Q: What does r2SCAN + spin-orbit coupling give for n-type carriers in Cu2BaSiS4 (#23)?
A: The S at carrier concentration 1e+18 cm⁻³ and T = 600 K is -495 μV/K, the S at carrier concentration 1e+19 cm⁻³ and T = 600 K is -300 μV/K, the S at carrier concentration 1e+20 cm⁻³ and T = 600 K is -136 μV/K and the S at carrier concentration 1e+21 cm⁻³ and T = 600 K is -56 μV/K.

Task: estimate the r2SCAN+rVV10 result for Ga3Er5 (#193) (remark: 4f moments left out).
Answer: maximum atomic magnetic moment μ_max 0.06 μB, saturation magnetic polarisation J_s 0.05 T and magnitude of the spin polarisation P at the Fermi energy 0.00 %

As measured, SnCsS3 (P-1) has a density of 3.78 g/cm³ (triclinic, single crystal, calculated from X-ray cell).
Task: estimate the r2SCAN+rVV10 result for SnCsS3 (#2).
Answer: modulus of elasticity in shear 8.9 GPa, Young's modulus 23.2 GPa, Poisson's ratio 0.30, density 3.83 g/cm³, K 9.9 GPa and elastic anisotropy (universal index) 11

Q: What does DFT (r2SCAN) give for AlZn2Cu8 (#71)?
A: The spectral width of the hyperbolic regime is 0.00 eV and the mean ε2 over 800–2500 nm (interband only, no Drude term) is 27.

Q: What does DFT (r2SCAN) give for Cs2LiYB6H24 (#202)?
A: The static relative permittivity is 11.0.

Task: estimate the hybrid DFT (HSE06) result for ThRa6O8 (#225).
Answer: theoretical VBM–CBM gap 3.57 eV

Task: estimate the r2SCAN+rVV10 result for Sb(SO4)2 (P-3m1).
Answer: D(E_F) with spin-orbit interaction 0.18 per eV per atom

Q: What does DFT (r2SCAN) give for Mg2ScCSb (#123)?
A: The theoretical band gap with SOC is 0.00 eV.

Task: estimate the r2SCAN+rVV10 result for an Imm2 Cu2SnTe3(010)/F-43m AlAs(100) stack.
Answer: shortest interatomic distance across the interface 2.36 Å and potential step due to the interface dipole -1.33 eV

Task: estimate the DFT (r2SCAN) result for AlFe2Ca (#51).
Answer: mean net atomic charge of Ca from Bader analysis 1.32 e, mean net atomic charge of Fe from Bader analysis -0.62 e and mean net atomic charge of Al from Bader analysis -0.08 e

Task: estimate the SevenNet-l3i5 (machine-learned potential) result for Ag2La2O5 (#12).
Answer: bulk modulus 91 GPa

Q: What does r2SCAN+U+rVV10 give for CrScO2Br2 (#25)?
A: The hole effective mass along [010] is 0.47 m0 and the hole eff. mass (a direction) is 6.8 m0.